{"formula": "orthorhombic Tl2PbNiF6", "sg": "No. 59", "xc": "r2SCAN+U", "formation energy relative to the convex hull [meV per atom]": 36, "ρ_calc [g/cm^3]": 7.61, "formation energy per atom including spin-orbit coupling [eV per atom]": -2.134}
{"formula": "La3Cu4Si4", "sg": "Immm", "xc": "DFT-r2SCAN", "La 5d partial density of states at the Fermi level per eV per La atom": 0.43, "La 4f partial density of states at the Fermi level per eV per La atom": 0.046, "Cu 3d partial density of states at the Fermi level per eV per Cu atom": 0.12, "Si 3p partial density of states at the Fermi level per eV per Si atom": 0.26}
{"formula": "monoclinic NaHP2O6", "sg": "No. 15", "xc": "r2SCAN shifted to the HSE06 gap", "n∞": 1.48, "electronic contribution to the dielectric constant": 2.20, "index of refraction at 589 nm": 1.49, "long-wavelength birefringence": 0.057, "Δn(589 nm)": 0.059, "Abbe coefficient": 81}
{"formula": "tetragonal CoAt2", "sg": "No. 122", "xc": "r2SCAN+rVV10", "net magnetization [μB/atom]": 0.0}
{"formula": "hexagonal Sc4AlC2Bi", "sg": "No. 187", "xc": "DFT-r2SCAN", "dip position in the reflection spectrum [nm]": 410, "reflectivity at the dip wavelength [%]": 36}
{"formula": "orthorhombic Ce(AsO4)F", "sg": "No. 62", "xc": "DFT-HSE06", "calculated VBM–CBM gap [eV]": 3.3}
{"formula": "monoclinic Y3In3Bi2O14", "sg": "No. 5", "xc": "SevenNet-0 (machine-learned potential)", "formation energy from the elements [eV per atom]": -2.0}
{"formula": "trigonal RbDy(SeO4)2", "sg": "No. 147", "xc": "DFT-r2SCAN", "remark": "4f levels left out", "formation energy relative to the convex hull [meV per atom]": 0.0, "ρ_calc [g/cm^3]": 4.15}
{"formula": "Ga2GeTe", "sg": "I-42d", "case": "electrons", "xc": "r2SCAN + spin-orbit coupling", "remark": "The undoped crystal's own electrons and holes change the coefficient by 10 μV/K or more up to 10¹⁸ per cm³ at 900 K, and the second set's often at heavier doping and lower temperature too. Those values hang on the gap, and on giving electrons and holes the same relaxation time. r2SCAN usually makes a gap too narrow. HSE06 gives these bands a gap of 1.00 eV", "max. power factor/τ (Seebeck magnitude ≥ 100 μV/K, T = 300 K) [×10¹⁰ W/(m K² s)]": 14, "max. power factor/τ (Seebeck magnitude ≥ 100 μV/K, T = 600 K) [×10¹⁰ W/(m K² s)]": 46}
{"formula": "cubic ScRhZn4", "sg": "No. 216", "case": "neutral scandium-on-rhodium antisite, 24-site supercell", "xc": "DD-r2SCANH", "remark": "doubtful", "M_tot per cell [μ_B]": 2}
{"formula": "zinc-blende BP", "sg": "F-43m", "xc": "DFT-HSE06", "νTO(Γ) [cm-1]": 843, "measured": "zone-centre TO phonon 799 cm⁻¹ (zincblende, 298 K, Raman scattering)"}
{"formula": "monoclinic TlNiNpSe3", "sg": "No. 11", "xc": "r2SCAN+rVV10", "calculated Eg (with SOC) [eV]": 0.00}
{"formula": "C11H15ClN2O2", "sg": "P21/m", "xc": "r2SCAN+rVV10 shifted to the HSE06 gap", "refractive index n along [010] at λ = 589 nm": 1.57, "RI at 589 nm (vibration direction 39° from a)": 2.04, "589 nm refractive index for polarization 27° off the c-axis": 2.18}
{"formula": "Hf2ZrGaC", "sg": "Cmcm", "xc": "the Boltzmann equation for a metal (on r2SCAN's electron-phonon coupling, with PBEsol's spin-orbit correction)", "electron mean free path λ at 300 K (r2SCAN, with any SOC correction) [nm]": 4.7, "phonon contribution to the electrical resistivity at 300 K [μΩ cm]": 31.01, "electrical resistivity of a square nanowire 8 nm wide at 300 K (r2SCAN, with any SOC correction) [μΩ cm]": 21.0, "τ_Drude (300 K, r2SCAN, SOC-corrected where applicable) [fs]": 9.6, "ratio of worst-direction to best-direction resistivity in r2SCAN, after any SOC correction": 3.70, "lowest principal value of ρe-ph at 300 K from r2SCAN with any correction for spin-orbit interaction [μΩ cm]": 16.12}
{"formula": "monoclinic ScInCS", "sg": "No. 10", "xc": "DFT-r2SCAN", "average volume per atom [Å³ per atom]": 16}
{"formula": "orthorhombic LiSrBi", "sg": "No. 62", "xc": "r2SCAN + spin-orbit coupling", "remark": "The undoped crystal's own electrons and holes change the coefficient by 10 μV/K or more up to 10¹⁸ per cm³ at 600 K and up to 10¹⁹ at 900 K, and the second set's often at heavier doping and lower temperature too. Those values hang on the gap, and on giving electrons and holes the same relaxation time. r2SCAN usually makes a gap too narrow", "undoped thermopower at 300 K with ∇T along a [uV/K]": 625, "undoped thermopower at 600 K with ∇T along a [uV/K]": 293, "undoped thermopower at 900 K with ∇T along a [uV/K]": 190, "undoped b-axis Seebeck coefficient at 300 K [uV/K]": -388, "undoped b-axis Seebeck coefficient at 600 K [uV/K]": -162, "undoped b-axis Seebeck coefficient at 900 K [uV/K]": -97}
{"formula": "rhombohedral Hf2S3", "sg": "No. 148", "case": "neutral hafnium-site vacancy (site 1 of 3), 30-site supercell", "xc": "DFT-r2SCAN", "average nearest-neighbor outward relaxation at the defect site [Å]": 0.036, "maximum displacement of a host atom from its unrelaxed position [Å]": 0.107}
{"formula": "mohite (Cu2SnS3)", "case": "valence-band holes", "xc": "r2SCAN + spin-orbit coupling", "remark": "The undoped crystal's own electrons and holes change the coefficient by 10 μV/K or more up to 10¹⁹ per cm³ at 300 K, up to 10²⁰ at 600 K and up to 10²⁰ at 900 K, and the second set's often at heavier doping and lower temperature too. Those values, of which some even have their sign reversed, hang on the gap, and on giving electrons and holes the same relaxation time. r2SCAN usually makes a gap too narrow. HSE06 gives these bands a gap of 0.57 eV", "S at carrier concentration 1e+18 cm⁻³ and T = 600 K [uV/K]": -14, "S at carrier concentration 1e+19 cm⁻³ and T = 600 K [uV/K]": 25, "S at carrier concentration 1e+20 cm⁻³ and T = 600 K [uV/K]": 194, "S at carrier concentration 1e+21 cm⁻³ and T = 600 K [uV/K]": 115}
{"formula": "K2CaCdAs2", "sg": "P-4m2", "xc": "r2SCAN+rVV10", "first-neighbor distance r(Ca–As) [Å]": 2.86, "first-neighbor distance r(Cd–As) [Å]": 2.86, "first-neighbor distance r(K–As) [Å]": 3.39}
{"formula": "SiTeS", "sg": "P21/c", "xc": "r2SCANh", "calculated VBM–CBM gap [eV]": 2.9}
{"formula": "cubic Zr3CdC", "sg": "No. 221", "xc": "DFT (LDA)", "average volume per atom [Å³ per atom]": 18}
{"formula": "amorphous 77Al2O3·23La2O3", "xc": "r2SCAN+rVV10", "remark": "a learned potential made the glass; this method failed its lab check; its conductivities tend to be low", "κAF at 300 K [W/m-K]": 1.01, "thermal diffusivity at 300 K [mm²/s]": 0.443}
{"formula": "CuAu-type In0.5Ga0.5As", "case": "complex formed by a silicon-on-gallium substitution and a silicon-on-indium substitution, ordered mixed crystal", "xc": "DFT-r2SCAN", "remark": "Si_Ga–Si_In(+2) can rearrange into a lower defect", "Eb for (Si_Ga-Si_In)•• formed from Si_Ga• + Si_In• (positive if bound) [eV]": -0.30}
{"formula": "tetragonal Pd9In2Sn", "sg": "No. 123", "xc": "DFT-r2SCAN", "Fermi-level DOS including spin-orbit effects [per eV per atom]": 0.66}